First-principles data

BeCuP (space group P4/nmm, tetragonal); GGA-PBE; unit cell volume 73.03 Å³; number of atoms in the cell 6
Ru3Sc2Ca2H2 (space group I4/mmm, tetragonal); r²SCAN; conventional cell volume 276.3 Å³; number of formula units Z 2; volume per atom 15.35 Å³
RhRuHf2 (space group Fm-3m, cubic); MS-PBEl; unit-cell volume (Z = 4) 269.2 Å³; volume per atom 16.83 Å³
LiC (space group P-6m2, hexagonal); GGA-PBEsol; unit cell volume (Z = 1) 15.63 Å³